First-principles data

compound; space group; functional; plasma frequency [eV]; rms Fermi velocity [×10⁵ m/s]; resistivity times mean free path [×10⁻¹⁶ Ω m²]; lowest plasma frequency [eV]; highest plasma frequency [eV]; resistivity times mean free path along best axis [×10⁻¹⁶ Ω m²]
tetragonal CuRh3La2Si4; P-4m2, No. 115; DFT (r2SCAN); 4.17; 4.14; 12.6; 2.52; 4.78; 9.70
monoclinic Nb3Ta2Ti; C2/m, No. 12; DFT (r2SCAN); 4.78; 3.25; 7.76; 4.43; 5.20; 7.04
WFeNi2; I-4m2; DFT (r2SCAN); 4.26; 3.02; 9.79; 4.25; 4.27; 9.27
hexagonal Bi2Ge2Te5; -; r2SCAN+rVV10; 0.67; 3.10; 363; 0.54; 0.73; 318
orthorhombic Ga5Pt4Y2; Fmmm, No. 69; DFT (r2SCAN); 3.46; 5.75; 25.2; 2.95; 3.95; 21.2
tetragonal In6MgLa; P4/mmm, No. 123; DFT (r2SCAN); 5.81; 7.67; 11.8; 5.81; 5.82; 11.8
tetragonal UNI; P4/nmm, No. 129; r2SCAN+rVV10; 0.90; 1.23; 81.8; 0.21; 1.09; 56.0
tetragonal CuNi12Ge3; P4/mmm, No. 123; DFT (r2SCAN); 2.66; 1.96; 16.2; 2.01; 2.93; 13.6
V3Al7; C2/m; DFT (r2SCAN); 2.37; 2.63; 25.0; 2.12; 2.60; 19.7
triclinic Cu2Rh2Ni7; P-1, No. 2; DFT (r2SCAN); 4.27; 2.88; 11.1; 3.83; 4.62; 9.96
hexagonal SnZnSm; P63/mmc, No. 194; DFT (r2SCAN); 2.21; 5.19; 54.7; 1.55; 2.48; 44.7
Ca2CoNi3Ge4; P-4m2; DFT (r2SCAN); 3.54; 4.25; 17.4; 2.65; 3.91; 14.2